Simulation summary

We ran DFT-r2SCAN on tetragonal Lu5SbBi4 (No. 87) and found that its E_f is -0.99 eV atom⁻¹.

When tetragonal Ta3W2Mo (No. 123) is calculated with DFT-r2SCAN, the NN Ta–Mo separation is 2.79 Å and the NN Ta–W separation is 2.79 Å.

When orthorhombic Zr2AuO (No. 63) is calculated with DFT-r2SCAN, the width of the photon-energy range with hyperbolic dispersion is 0.00 eV and the mean imaginary dielectric constant ε₂ due to interband transitions at wavelengths of 800 to 2500 nm is 36.

When Fe2Rh5Cu (I4/mmm) is calculated with mBEEF, the DOS near E_F (about ±0.4 eV) is 1.048 states/eV per atom, the spin polarisation of the electronic states near the Fermi level is -1.53 % and the largest local magnetic moment (spin contribution) is 3.241 μ_B.

When monoclinic La2YScSe6 (No. 14) (for T = 600 K) is calculated with r²SCAN+rVV10, the force from third-order IFCs as % of that from second-order IFCs at classical thermal displacements is 26, the 4ph percentage of the scattering rate of heat-carrying modes is 22 and the percentage of lattice thermal conductivity from wave-like tunnelling is 38.

When rhombohedral Sn2P2S6 (No. 148) is calculated with r²SCAN+rVV10, the energy separation between the two highest valence bands is 0.18 eV.

We ran r²SCAN+U on Ba2PuO5 (C2/c) and found that its Pu-site μ_spin magnitude (incl. SOC) is 1.83 μ_B.

When orthorhombic BaPd5P2 (No. 71) is calculated with DFT-r2SCAN, the CIE 1976 lightness is 71, the CIE 1976 a* coordinate is -1, the CIELAB b* is -1 and the C* (CIELAB color) is 1.